{"compound": "C9H6N3O7Tb", "space_group": "P-1", "method": "r²SCAN+rVV10", "DOS effective mass m*_DOS (holes) [mₑ]": 11, "effective DOS Nv (T = 300 K) [cm^-3]": 9e+20, "energy separation between the two highest valence bands [eV]": 0.01}
{"compound": "beta-SnSe", "space_group": "Cmcm", "method": "r²SCAN+rVV10", "DOS effective mass m*_DOS (holes) [mₑ]": 0.24, "effective DOS Nv (T = 300 K) [cm^-3]": 2.9e+18, "energy separation between the two highest valence bands [eV]": 0.94}
{"compound": "ZrGeSe3S", "space_group": "Cmc21", "method": "r²SCAN+rVV10", "DOS effective mass m*_DOS (holes) [mₑ]": 0.67, "effective DOS Nv (T = 300 K) [cm^-3]": 1.4e+19, "energy separation between the two highest valence bands [eV]": 0.53}
{"compound": "CuMn3Cl8", "space_group": "C2/m", "method": "r²SCAN+U+rVV10", "DOS effective mass m*_DOS (holes) [mₑ]": 3.6, "effective DOS Nv (T = 300 K) [cm^-3]": 1.7e+20, "E(VB) − E(VB−1) in the spin channel of the valence-band maximum [eV]": 0.00}